Computed values

Ce2ThS3 [P-3m1] | r²SCAN | theoretical band gap 0.0 eV
tetragonal Hf2PtNiGe2 [No. 115] | GGA-PBEsol (remark: doubtful: the gap is so narrow that the bands may be inverted) | electron effective mass 0.66 m_e